Calculations on Rh<sub>3</sub>Mn<sub>6</sub>Lu<sub>2</sub>C<sub>6</sub> (P6/mmm, hexagonal) with DFT (PBE) yield a unit cell volume (17 atoms) of 199.6 Å³ and a volume per atom of 11.74 Å³.